DFT results

At the r2SCAN+rVV10 level, Ba₃GaO (space group Pm3̄m) shows an interband ε2 (0.5 eV) of 23, an interband ε2 (0.75 eV) of 10, an interband ε2 (1 eV) of 10, an interband ε2 (1.25 eV) of 9.9, an interband ε2 (1.5 eV) of 9.9 and an interband ε2 (2 eV) of 9.4.

According to r2SCAN meta-GGA, Zr (zirconium) (space group P6₃/mmc) has an interband ε2 (3 eV) of 16 and an interband ε2 (5 eV) of 8.5.

According to r2SCAN meta-GGA, Ca₆Zn₅Ge (space group Cmmm) has an interband ε2 (0.5 eV) of 86, an interband ε2 (0.75 eV) of 34, an interband ε2 (1 eV) of 23, an interband ε2 (1.25 eV) of 17, an interband ε2 (1.5 eV) of 12 and an interband ε2 (2 eV) of 9.5.

At the r2SCAN meta-GGA level, Pt5AuZn4 (space group P4/mmm) shows an interband ε2 (3 eV) of 10 and an interband ε2 (5 eV) of 6.0.

According to r2SCAN meta-GGA, Sc₆In₂C (space group Fm3̄m) has an interband ε2 (0.5 eV) of 54, an interband ε2 (0.75 eV) of 22, an interband ε2 (1 eV) of 14, an interband ε2 (1.25 eV) of 20, an interband ε2 (1.5 eV) of 24 and an interband ε2 (2 eV) of 15.

At the r2SCAN meta-GGA level, Sc₆Ni₇Zn₁₆ (space group Fm3̄m) shows an interband ε2 (0.5 eV) of 123, an interband ε2 (0.75 eV) of 80, an interband ε2 (1 eV) of 49, an interband ε2 (1.25 eV) of 25, an interband ε2 (1.5 eV) of 15 and an interband ε2 (2 eV) of 15.

According to r2SCAN+rVV10, SbTe2 (space group P-3m1) has an interband ε2 (0.5 eV) of 19, an interband ε2 (0.75 eV) of 49, an interband ε2 (1 eV) of 29, an interband ε2 (1.25 eV) of 13, an interband ε2 (1.5 eV) of 8.0 and an interband ε2 (2 eV) of 12.

According to r2SCAN meta-GGA, Ca₂Ga₅Ge (space group Cmcm) has an interband ε2 (3 eV) of 20 and an interband ε2 (5 eV) of 5.6.

According to r2SCAN meta-GGA, Sr₂CoZnN (space group P4/mmm) has an interband ε2 (3 eV) of 6.3 and an interband ε2 (5 eV) of 3.4.

According to r2SCAN meta-GGA, CuInGa5 (space group P4/mmm) has an interband ε2 (3 eV) of 6.6 and an interband ε2 (5 eV) of 2.3.

According to r2SCAN meta-GGA, YNiGaAl₃ (space group Cmcm) has an interband ε2 (0.5 eV) of 50, an interband ε2 (0.75 eV) of 43, an interband ε2 (1 eV) of 35, an interband ε2 (1.25 eV) of 34, an interband ε2 (1.5 eV) of 30 and an interband ε2 (2 eV) of 22.

According to r2SCAN meta-GGA, Zr12TiZn3 (space group P4/mmm) has an interband ε2 (0.5 eV) of 96, an interband ε2 (0.75 eV) of 72, an interband ε2 (1 eV) of 58, an interband ε2 (1.25 eV) of 45, an interband ε2 (1.5 eV) of 35 and an interband ε2 (2 eV) of 22.

At the r2SCAN meta-GGA level, CuS (space group F-43m) shows an interband ε2 (3 eV) of 2.4 and an interband ε2 (5 eV) of 1.1.

At the r2SCAN+rVV10 level, YSc₄Sb₅ (space group Immm) shows an interband ε2 (0.5 eV) of 4.1, an interband ε2 (0.75 eV) of 2.9, an interband ε2 (1 eV) of 13, an interband ε2 (1.25 eV) of 17, an interband ε2 (1.5 eV) of 17 and an interband ε2 (2 eV) of 15.

At the r2SCAN meta-GGA level, SrAu3Ge2 (space group C2/m) shows an interband ε2 (3 eV) of 9.8 and an interband ε2 (5 eV) of 6.3.

According to r2SCAN meta-GGA, Zr₄CuSi₄ (space group C2/m) has an interband ε2 (0.5 eV) of 26, an interband ε2 (0.75 eV) of 33, an interband ε2 (1 eV) of 34, an interband ε2 (1.25 eV) of 29, an interband ε2 (1.5 eV) of 25 and an interband ε2 (2 eV) of 19.